DFT results

SrIn$_{3}$ [#63] was studied in r2SCAN, where its product of resistivity and electron mean free path along the least favourable axis equals 26.9 ×10⁻¹⁶ Ω m².
Within r2SCAN, AgSn [#11] is found to have a product of resistivity and electron mean free path along the least favourable axis of 12.5 ×10⁻¹⁶ Ω m².
Within r2SCAN, Ba$_{3}$Sr$_{2}$Au$_{2}$ [#12] is found to have a product of resistivity and electron mean free path along the least favourable axis of 52.2 ×10⁻¹⁶ Ω m² and a transport spin polarisation of 21 %.
LaPdSiN [#129] was studied in r2SCAN, where its product of resistivity and electron mean free path along the least favourable axis equals 21.4 ×10⁻¹⁶ Ω m².